| Compound | Symmetry | Theory | Long-wave birefringence by independent particles | Long-wave refractive index by independent particles |
|---|---|---|---|---|
| ordered CdTe0.2S0.8 | I-4m2 | r²SCAN with independent particles and HSE06's gap, at long wavelengths | 0.002 | 2.40 |